When AlGaYb (P6_3/mmc) is calculated with r2SCAN meta-GGA, the unit cell volume is 122.2 Å³, the number of atoms in the cell is 6 and the volume per atom is 20.36 Å³.
When NaInTe2 (I-42d) is calculated with r²SCAN+rVV10, the unit cell volume (16 atoms) is 594.6 Å³ and the volume per atom is 37.16 Å³.